DFT results

crystal  symmetry  case  theory  result  measured
AlSb0.364As0.636  F-43m  random alloy  DFT-HSE06  computed band gap with spin-orbit coupling 1.68 eV; computed gap bowing 0.84 eV  -
KLiCeI₅  C2/c  -  r²SCAN+U  energy above hull 37 meV/atom; density 3.75 g/cm³  -
C₁₈H₁₄N₄  P1̄  -  r²SCAN+rVV10  mean Bader basin volume (C) 9.9 Å³; mean Bader basin volume (H) 6.2 Å³; mean Bader basin volume (N) 18.8 Å³  -
ZrSi2  Cmcm  -  optB86b-vdW  isotropic shear modulus 97.3 GPa; isotropic Young's modulus 233 GPa; isotropic Poisson's ratio 0.198; elastic constant C11 239 GPa; elastic constant C12 78.3 GPa; elastic constant C13 88.9 GPa  Young's modulus 234.8 GPa (ceramic, 293 K, hot pressed, grain size 20-30 um), Poisson's ratio 0.22
CsRbSb₂STe₃  P1  -  AM05  volume 43.6 Å³/atom  -
RbCe₂Se₆  Immm  -  r²SCAN+rVV10  formation energy -1.58 eV/atom  -
SmSBr  Pmmn  -  r²SCAN+rVV10  nearest neighbours (Sm–S) 2.77 Å; nearest neighbours (Sm–Br) 2.87 Å  -
Li₃PaSe₄  P2/c  -  DFT-r2SCAN  nearest neighbours (Pa–Se) 2.69 Å; nearest neighbours (Li–Se) 2.70 Å  -
BaPdRuO6  P312  -  DFT-r2SCAN  interband ε2 (0.5 eV) 4.2; interband ε2 (0.75 eV) 1.2; interband ε2 (1 eV) 1.7; interband ε2 (1.25 eV) 4.2; interband ε2 (1.5 eV) 3.3; interband ε2 (2 eV) 7.4  -
C₁₃H₇Cl₂N₂O₂  P1̄  -  r²SCAN+rVV10  distance to the next valence band of its spin 0.57 eV  -
YBiO₄  P2/c  -  DFT-r2SCAN  volume 13.2 Å³/atom  -
Hf₂Ag₃B₃  C2/c  -  DFT-r2SCAN  formation energy -0.56 eV/atom  -
C₂H₇Cl₂MnNO₂  C2/c  -  DFT-HSE06  computed band gap 5.31 eV  -
Cs₂CaMnF₆  Fm3̄m  -  r²SCAN+U  computed band gap 4.96 eV  -
Ca₂Ni₆As₅  I4/mmm  -  DFT-r2SCAN  field gradient Vzz (Ca) -0.54 ×10²¹ V/m²; field gradient's asymmetry (Ca) 0.00; quadrupole coupling size (Ca) 0.535 MHz; highest NQR line (Ca) 0.115 MHz  -
berlinite (AlPO₄)  -  O-site F (FO), Wyckoff position 6c at (0.12, 0.71, 0.27)  r²SCAN with HSE06 band edges  transition level above valence band (+1/-1) 4.52 eV; transition level below conduction band (+1/-1) 3.19 eV  -